Computed values

Fe$_3$CoN (iron cobalt nitride) (Pm$\bar{3}$m)
functional: r2SCAN meta-GGA
D$_{calc}$: 7.45 g/cm^3
formation energy ΔE$_{cp}$ relative to the most competing phases: 133 meV/atom
cohesive energy E$_c$: 4.72 eV per atom
D(E$_F$): 0.96 per eV per atom

Cd$_3$Mn$_2$O$_5$ (cadmium manganese oxide) (C2/m)
functional: r2SCAN+U
D$_{calc}$: 7.14 g/cm^3
formation energy ΔE$_{cp}$ relative to the most competing phases: 22 meV/atom

CsTlPb (P1), no spin
functional: r2SCAN meta-GGA
D$_{calc}$: 6.72 g/cm^3
cohesive energy E$_c$: 2.08 eV per atom

YMn4Al8 (No. 139)
functional: GGA-PBE
D$_{calc}$: 4.44 g/cm^3
formation energy ΔE$_{cp}$ relative to the most competing phases: -27 meV/atom
cohesive energy E$_c$: 3.98 eV per atom
D(E$_F$): 0.37 per eV per atom